Simulation summary

1. orthorhombic LaTaO4: r2SCANh volume of the conventional unit cell 326.9 Å³, number of atoms in the cell 24
2. Sr2AuGa3Sn4 intermetallic (P-4m2, No. 115): r2SCAN volume of the conventional unit cell 259.7 Å³, number of atoms in the cell 10
3. marcasite LiO2 (Pnnm, No. 58): r2SCANh volume of the conventional unit cell (6 atoms) 54.24 Å³, volume per atom 9.040 Å³
4. rubidium sodium neptunium oxide Rb2NaNpO4 (P2/m, No. 10): r2SCAN+U volume of the conventional unit cell 137.4 Å³, number of atoms in the cell 8
5. indium gallium phosphide InGa4P5 (I-4m2, No. 119): r2SCAN+D4 volume of the conventional unit cell 420.9 Å³, number of formula units Z 2
6. sodium chromium sulfide NaCrS2 (P-3m1, No. 164): r2SCAN+rVV10 volume of the conventional unit cell (4 atoms) 71.00 Å³
7. magnesium indium sulfide MgIn2S4 (P3m1, No. 156): r2SCAN+rVV10 volume of the conventional unit cell (14 atoms) 331.8 Å³, volume per atom 23.70 Å³
8. iridium germanide Ir3Ge (Pm-3m, No. 221): rVV10 volume of the conventional unit cell (Z = 1) 60.35 Å³, volume per atom 15.09 Å³
9. In3TeSeS2 (P1, No. 1): PET-MAD-S 1.6 (machine-learned potential) volume of the conventional unit cell 177.6 Å³, number of formula units Z 1
10. La4Pd5In (P4/mmm): SevenNet-l3i5 (machine-learned potential) volume of the conventional unit cell 236.0 Å³, number of formula units Z 1, volume per atom 23.60 Å³
11. sodium niobium sulfide NaNbS2 (P63/mmc, No. 194): rVV10 volume of the conventional unit cell 145.8 Å³, number of formula units Z 2
12. YMn2Si2 (I4/mmm): r2SCAN volume of the conventional unit cell (Z = 2) 158.0 Å³